DFT results

1. LiCu3MnS4 [P-43m]: r²SCAN copper 3d density of states at the Fermi energy per eV per copper atom 0.34, manganese 3d density of states at the Fermi energy per eV per manganese atom 0.76, sulfur 3p density of states at the Fermi energy per eV per sulfur atom 0.47
2. trigonal Ta10Ga6B [P-31m, no. 162]: r²SCAN tantalum 5d density of states at the Fermi energy per eV per tantalum atom 0.74, gallium 4s density of states at the Fermi energy per eV per gallium atom 0.013, gallium 4p density of states at the Fermi energy per eV per gallium atom 0.12, boron 2p density of states at the Fermi energy per eV per boron atom 0.071
3. orthorhombic RhPt2 [Immm, no. 71]: r²SCAN rhodium 4d density of states at the Fermi energy per eV per rhodium atom 1.41, platinum 5d density of states at the Fermi energy per eV per platinum atom 0.87
4. monoclinic La4CNCl2 [P2/m, no. 10]: r²SCAN lanthanum 5d density of states at the Fermi energy per eV per lanthanum atom 0.53, lanthanum 4f density of states at the Fermi energy per eV per lanthanum atom 0.073, carbon 2p density of states at the Fermi energy per eV per carbon atom 0.054, nitrogen 2p density of states at the Fermi energy per eV per nitrogen atom 0.021, chlorine 3p density of states at the Fermi energy per eV per chlorine atom 0.020
5. monoclinic Zr2TaTe6 [C2/m, no. 12]: r²SCAN+rVV10 zirconium 4d density of states at the Fermi energy per eV per zirconium atom 0.61, tantalum 5d density of states at the Fermi energy per eV per tantalum atom 1.08, tellurium 5s density of states at the Fermi energy per eV per tellurium atom 0.008, tellurium 5p density of states at the Fermi energy per eV per tellurium atom 0.18
6. monoclinic ScAu8Al2 [C2/m, no. 12]: r²SCAN scandium 3d density of states at the Fermi energy per eV per scandium atom 0.56, gold 5d density of states at the Fermi energy per eV per gold atom 0.065, aluminum 3p density of states at the Fermi energy per eV per aluminum atom 0.27
7. ScNiIn2 [Cmcm]: r²SCAN scandium 3d density of states at the Fermi energy per eV per scandium atom 0.73, nickel 3d density of states at the Fermi energy per eV per nickel atom 0.31, indium 5s density of states at the Fermi energy per eV per indium atom 0.023, indium 5p density of states at the Fermi energy per eV per indium atom 0.23
8. Ca2Cu15Al2 [R-3m]: r²SCAN calcium 3d density of states at the Fermi energy per eV per calcium atom 0.36, copper 3d density of states at the Fermi energy per eV per copper atom 0.11, aluminum 3p density of states at the Fermi energy per eV per aluminum atom 0.72
9. Ti5VN3 [Cmmm]: r²SCAN titanium 3d density of states at the Fermi energy per eV per titanium atom 0.53, vanadium 3d density of states at the Fermi energy per eV per vanadium atom 0.74, nitrogen 2p density of states at the Fermi energy per eV per nitrogen atom 0.057
10. NaPb2MnCl8 [P2/m]: r²SCAN+U+rVV10 lead 6s density of states at the Fermi energy per eV per lead atom 0.14, lead 6p density of states at the Fermi energy per eV per lead atom 0.019, manganese 3d density of states at the Fermi energy per eV per manganese atom 0.42, chlorine 3p density of states at the Fermi energy per eV per chlorine atom 0.20
11. orthorhombic Ca2Co3Rh2B4 [Fmmm, no. 69]: r²SCAN calcium 3d density of states at the Fermi energy per eV per calcium atom 0.13, cobalt 3d density of states at the Fermi energy per eV per cobalt atom 0.61, rhodium 4d density of states at the Fermi energy per eV per rhodium atom 0.42, boron 2p density of states at the Fermi energy per eV per boron atom 0.25
12. cubic Nd4MgIr [F-43m, no. 216]: r²SCAN neodymium 5d density of states at the Fermi energy per eV per neodymium atom 0.86, iridium 5d density of states at the Fermi energy per eV per iridium atom 0.18
13. tetragonal PdCd [P4/mmm, no. 123]: r²SCAN palladium 4d density of states at the Fermi energy per eV per palladium atom 0.11, cadmium 4d density of states at the Fermi energy per eV per cadmium atom 0.007
14. orthorhombic Y7C2Bi3 [Cmmm, no. 65]: r²SCAN+rVV10 yttrium 4d density of states at the Fermi energy per eV per yttrium atom 0.80, carbon 2p density of states at the Fermi energy per eV per carbon atom 0.13, bismuth 6s density of states at the Fermi energy per eV per bismuth atom 0.026, bismuth 6p density of states at the Fermi energy per eV per bismuth atom 0.11
15. orthorhombic SrMgCu [Immm, no. 71]: r²SCAN strontium 4d density of states at the Fermi energy per eV per strontium atom 0.72, copper 3d density of states at the Fermi energy per eV per copper atom 0.058
16. tetragonal AgIn3As2Te2 [P-4m2, no. 115]: r²SCAN+rVV10 tellurium 5p density of states at the Fermi energy per eV per tellurium atom 0.005
17. Sc4MgNi [F-43m]: r²SCAN scandium 3d density of states at the Fermi energy per eV per scandium atom 0.97, nickel 3d density of states at the Fermi energy per eV per nickel atom 0.27
18. cubic TaNiRhZn [F-43m, no. 216]: r²SCAN tantalum 5d density of states at the Fermi energy per eV per tantalum atom 0.21, nickel 3d density of states at the Fermi energy per eV per nickel atom 0.21, rhodium 4d density of states at the Fermi energy per eV per rhodium atom 0.25, zinc 3d density of states at the Fermi energy per eV per zinc atom 0.004
19. monoclinic Y2PdGe2 [C2/m, no. 12]: r²SCAN yttrium 4d density of states at the Fermi energy per eV per yttrium atom 0.63, palladium 4d density of states at the Fermi energy per eV per palladium atom 0.22, germanium 4s density of states at the Fermi energy per eV per germanium atom 0.013, germanium 4p density of states at the Fermi energy per eV per germanium atom 0.23
20. hexagonal La6CuSn2 [P-62m, no. 189]: r²SCAN lanthanum 5d density of states at the Fermi energy per eV per lanthanum atom 0.85, lanthanum 4f density of states at the Fermi energy per eV per lanthanum atom 0.085, copper 3d density of states at the Fermi energy per eV per copper atom 0.11, tin 5s density of states at the Fermi energy per eV per tin atom 0.010, tin 5p density of states at the Fermi energy per eV per tin atom 0.15
21. monoclinic TiW [P2_1/m, no. 11]: r²SCAN titanium 3d density of states at the Fermi energy per eV per titanium atom 1.18, tungsten 5d density of states at the Fermi energy per eV per tungsten atom 0.60
22. monoclinic SrFe4Am3O12 [Pm, no. 6]: r²SCAN+U strontium 4d density of states at the Fermi energy per eV per strontium atom 0.021, iron 3d density of states at the Fermi energy per eV per iron atom 0.032, americium 6d density of states at the Fermi energy per eV per americium atom 0.036, americium 5f density of states at the Fermi energy per eV per americium atom 2.20, oxygen 2p density of states at the Fermi energy per eV per oxygen atom 0.12
23. rhombohedral InZr4S8 [R-3m, no. 166]: r²SCAN+rVV10 indium 5s density of states at the Fermi energy per eV per indium atom 0.081, indium 5p density of states at the Fermi energy per eV per indium atom 0.032, zirconium 4d density of states at the Fermi energy per eV per zirconium atom 0.70, sulfur 3p density of states at the Fermi energy per eV per sulfur atom 0.090
24. cubic Mg2IrCu [Fm-3m, no. 225]: r²SCAN iridium 5d density of states at the Fermi energy per eV per iridium atom 0.43, copper 3d density of states at the Fermi energy per eV per copper atom 0.11